First-principles data

formula & space group & theory & result \\
\hline
Li6TaNbO16 & C2 & SevenNet-l3i5 (machine-learned potential) & unit-cell volume (48 atoms) 546.7 Å³; volume per atom 11.39 Å³ \\
GdFeO3-type YTiO₃ & - & r²SCAN0 & cell volume V (Z = 4) 228.6 Å³ \\